Calculated properties

Crystal & Symmetry & Case & Theory & Remark & Calculated bandgap energy [eV] & measured \\
\hline
orthorhombic Mg$_2$Ga$_2$O$_5$ & Pbcm & - & hybrid DFT (HSE06) & - & 4.3 & - \\
rhombohedral Mg$_4$TeSe$_3$ & R$\bar{3}$m & - & r²SCANh & - & 1.5 & - \\
Zr2TaC2 & C2/c & - & DFT (PBEsol) & - & 0.0 & - \\
orthorhombic PtAl$_{16}$Ti$_7$O$_{40}$ & Fmm2 & - & hybrid DFT (HSE06) & - & 3.5 & - \\
tetragonal KNbF$_6$ & P4$_2$/mcm & - & hybrid DFT (HSE06) & - & 7.6 & - \\
trigonal InAlPAs & P3m1 & +4.5% [1$\bar{1}$00]/[0001] shear strain & PBE0 & - & 2.3 & - \\
monoclinic Ta$_2$O$_5$ & C2/m & - & DFT (PBEsol) & - & 3.1 & Ta2O5 (phase not stated): band gap = 3.9 eV \\
Ge2Ir2Tb & P4/nmm & - & DFT (r2SCAN) & 4f levels left out & 0.0 & - \\
trigonal Ta$_2$Sn$_2$S$_7$Se & P3m1 & - & MVS & - & 0.0 & - \\
trigonal K$_3$Na(SO$_3$)$_2$ & P$\bar{3}$m1 & - & DFT (r2SCAN) & - & 5.2 & - \\
hexagonal NpSeF & P$\bar{6}$m2 & - & DFT (r2SCAN) & - & 0.6 & - \\
YbAG (Yb$_3$Al$_5$O$_{12}$) & - & - & hybrid DFT (HSE06) & - & 5.0 & - \\
tetragonal TaMoN & P4/nmm & - & hybrid DFT (HSE06) & - & 0.0 & - \\
monoclinic TlCuVCl$_5$ & C2/c & - & r²SCAN+U+rVV10 & - & 0.4 & - \\
tetragonal RbBr$_2$ & I4/mmm & - & GW (G0W0@r²SCAN) & - & 4.8 & - \\
tetragonal SrHg$_4$Ge$_3$ & P4/mmm & - & hybrid DFT (HSE06) & - & 0.0 & - \\